When SrCo(AsO4)(OH) in #19 is calculated with r2SCAN+U shifted to the HSE06 gap, the long-wavelength refractive index is 1.79, the high-frequency dielectric constant ε_∞ is 3.20, the refractive index at 589 nm is 1.82, the long-wavelength birefringence is 0.013, the Δn(589 nm) is 0.014 and the ν_d is 44.
When SiP2O7 in #14 is calculated with r2SCAN, the electron polaron coupling constant α is 1.81, the electron polaron binding energy is 197 meV, the polaron mass for electrons is 0.71 m0, the valence-band Fröhlich constant is 4.44, the binding energy of the hole polaron is 506 meV and the effective LO phonon energy ħω_LO is 107 meV.
We ran r2SCAN with HSE06 band edges on Sc-site Dy in spinel MgSc2Se4 (at the allowed chemical potentials that minimize its formation energy) and found that its formation energy in the 0 charge state with the Fermi level at the valence band maximum is 0.14 eV.
When Sr6MgAg2 in #71 is calculated with r2SCAN, the density of electronic states at ε_F is 0.85 per eV per atom.
When Na2Bi(CO3)(PO4) in #11 is calculated with r2SCAN, the CBM effective mass is 0.97 m0.
When SrErZn4 in P6/mmm is calculated with r2SCAN, the shear modulus G is 30 GPa and the Young's modulus is 76 GPa.
We ran RPA on B20 RuGe in #198 (r²SCAN-relaxed geometry) and found that its formation energy per atom is -0.28 eV per atom.
When MgIr2Ga2 in #127 is calculated with r2SCAN, the resistivity × MFP, worst axis is 18.0 ×10⁻¹⁶ Ω m².
When Zr6NO in R-3 is calculated with r2SCAN, the mean density of states in a window of roughly ±0.2 eV centred on E_F is 0.595 states/eV per atom, the shear modulus (VRH average) is 67.07 GPa, the Young's modulus (Voigt–Reuss–Hill average) is 173.3 GPa, the C11 is 223.2 GPa, the C12 is 104.7 GPa and the C13 is 92.66 GPa.
When Nb3GaC2 in #194 is calculated with r2SCAN with the coupling to phonons, the Sommerfeld constant from r2SCAN with any spin-orbit coupling correction included is 6.64 mJ/(mol K²).
When Cs2NiP2S6 in #14 is calculated with r2SCAN+rVV10 shifted to the HSE06 gap, the principal refractive index at 589 nm (axis inclined 46° to c) is 2.07, the n_b(589 nm) is 2.11 and the refractive index at 589 nm in a direction 10° from the a axis is 2.31.
We ran r2SCAN on Cu6SnGe in P-6m2 and found that its unscreened Drude plasma frequency ħω_p is 6.96 eV, its minimum principal-axis bare plasma energy ħω_p,min is 6.81 eV, its first (lowest) plasmon energy is 15.02 eV, its localised surface plasmon Q factor (−ε_1/ε_2) for 633 nm light is 0.40, its solar absorptance at zero transmittance is 29 % and its daylight transmission at 10 nm thickness is 23 %.
We ran Hartree-Fock on Cu2ScAlSe4 in #121 ((001)-plane biaxial strain: +0.5%) and found that its calculated lowest direct bandgap is 8.997 eV.
When electrons as charge carriers in AuSbF6 in #225 is calculated with r2SCAN + SOC (remark: The undoped crystal's own electrons and holes change the coefficient by 10 μV/K or more up to 10¹⁹ per cm³ at 600 K and up to 10¹⁹ at 900 K, and the second set's often at heavier doping and lower temperature too. Those values hang on the gap, and on giving electrons and holes the same relaxation time. r2SCAN usually makes a gap too narrow. HSE06 gives these bands a gap of 1.70 eV), the 600 K Seebeck coefficient when doped to 1e+18 carriers per cubic centimeter is -298 μV K⁻¹, the 600 K Seebeck coefficient when doped to 1e+19 carriers per cubic centimeter is -280 μV K⁻¹ and the 600 K Seebeck coefficient when doped to 1e+20 carriers per cubic centimeter is -124 μV K⁻¹.
When KYHgS3 in #63 is calculated with r2SCAN+rVV10 shifted to the HSE06 gap, the index of refraction along a at a wavelength of 589 nm is 2.42, the n_b(589 nm) is 2.32 and the n_c(589 nm) is 2.55.
We ran r2SCAN on Cr5As4 in #87 and found that its NN Cr–As separation is 2.49 Å.
We ran r2SCAN+rVV10 with HSE06 band edges on Pbam Y4C5(010) on Pnma SrY2O4(100) (remark: this method failed a lab check: a barrier's change between two metals on one substrate) and found that its n-type Schottky barrier is 1.48 eV and its p-type Schottky barrier is 3.82 eV.
We ran r2SCAN+U on MnTi3(PO4)6 in #146 and found that its magnetization is 0.13 T and its P(E_F) is -97 %.
When LaVON2 in #1 is calculated with r2SCAN shifted to the HSE06 gap, the long-wavelength refractive index is 3.09, the high-frequency dielectric constant ε_∞ is 9.55, the refractive index at 589 nm is 3.61, the long-wavelength birefringence is 0.197, the Δn(589 nm) is 0.459 and the E_onset (direct absorption, α = 1/μm) is 1.89 eV.
We ran r2SCAN+SOC on Ti2CuSn in P4/mmm and found that its mean density of states in a window of roughly ±0.2 eV centred on E_F is 0.940 states/eV per atom.
We ran r2SCAN+rVV10 on CsRb2Au3Sb2 in #166 and found that its average vibrational frequency of the cesium atoms is 47 cm⁻¹, its average vibrational frequency of the rubidium atoms is 75 cm⁻¹, its average vibrational frequency of the gold atoms is 60 cm⁻¹ and its average vibrational frequency of the antimony atoms is 118 cm⁻¹.
We ran r2SCAN on CuNiS4 in P21/c and found that its K_0 is 91 GPa.
We ran r2SCAN+rVV10 on NiGe4 in #123 and found that its density of electronic states at ε_F is 0.36 per eV per atom.
When La-site Ba in LaRhSi2 in #15 (1 out of 8) is calculated with PBEsol, the mean density of states in a window of roughly ±0.4 eV centred on E_F is 0.558 states/eV per atom.